DFT results

Y3PdCu2 (P4/mmm), neutral Cu vacancy, 24-atom cell, from the pure elements by DFT-HSE06 (remark: doubtful: it includes the strain energy of another functional's geometry) → defect formation energy 1.11 eV